r2SCAN with HSE06 band edges gives Zn-site Li (LiZn) in ZnWO4 in P2/c (growth conditions giving the lowest defect formation energy) a defect formation energy ΔHD,q (q = +1, EF = EV) of 1.93 eV, a defect formation energy ΔHD,q (q = 0, EF = EV) of 1.93 eV and a defect formation energy ΔHD,q (q = -1, EF = EV) of 2.59 eV.
r²SCAN gives the (010) surface of LaIrO3 in Pnma (ending in half a plane of Ir over O) a theoretical surface bandgap Eg of 0.09 eV.
r2SCAN+rVV10 gives Tl3Ba2USe6 in C2/m an electron effective mass mn* (density of states) of 7.4 mₑ, a CB effective density of states at 300 K of 5.1e+20 cm^-3, a separation between the lowest conduction band and the next one of the same spin of 0.00 eV, a hole mass of 4.2 mₑ, a m*_DOS,h of 4.3 mₑ and an effective density of states at the valence band edge at 300 K of 2.2e+20 cm^-3.
r²SCAN gives MnGaB in Cmmm (remark: metallic, and in good metals electrons carry most of the heat) a bulk-to-shear modulus ratio of 1.34, a longitudinal sound velocity of 6.20 km/s, a vt of 3.79 km/s, a Debye velocity of 4.19 km/s, a TD of 549 K and a minimum lattice thermal conductivity of 1.5 W/m·K.
r²SCAN predicts that CuAlTeSe in Cc has an elastic modulus c44 of 40.2 GPa, an elastic modulus c55 of 40.5 GPa, an elastic modulus c66 of 19.2 GPa, an elastic modulus c15 of -0.6 GPa, an elastic modulus c25 of -0.1 GPa and an elastic modulus c35 of -1.3 GPa.
r²SCAN gives Y3PdCu in R3 (remark: the magnetic order is undecided) a total magnetic moment per atom of 0.1 μB per atom.
r2SCAN+rVV10 with HSE06 band edges gives a Sn-on-Se antisite defect (SnSe) in α-SnSe in Pnma (growth conditions giving the lowest defect formation energy) (remark: further charges may be stable) a defect formation energy ΔHD,q (q = +4, EF = EV) of 0.47 eV, a defect formation energy ΔHD,q (q = +3, EF = EV) of 0.95 eV, a defect formation energy ΔHD,q (q = +2, EF = EV) of 1.27 eV, a defect formation energy ΔHD,q (q = +1, EF = EV) of 1.28 eV and a defect formation energy ΔHD,q (q = -1, EF = EV) of 2.11 eV.
GGA-PBEsol gives Sr2Au2Bi in P4/mbm a N(E) within ~0.4 eV of EF of 0.514 states/eV per atom.
r²SCAN predicts that NbTe3 in Cmcm has a ħω_p,a of 4.3 eV, a b-axis plasma energy of 1.2 eV and a plasma energy along the c axis of 2.8 eV.
HSE06 predicts that Si-Al-Ti-O glass (cation ratio Si:Al:Ti = 65:29:6) (remark: a learned potential made the glass) has a theoretical Eg (with band tails) of 4.820 eV.
rev-vdW-DF2 gives ordered TiZrGe0.5Si0.5 in P4mm (remark: doubtful: the average over energy may be far from the value at the Fermi level itself, and can even change the other way) a N(E) within ~0.2 eV of EF of 0.820 states/eV per atom.
r²SCAN gives KNaZnO2 in C2/c a hole mass 19° off the c-axis of 2.8 mₑ, a hole effective mass along [010] of 3.9 mₑ and an effective mass of holes at 19° to the bc-plane normal of 6.1 mₑ.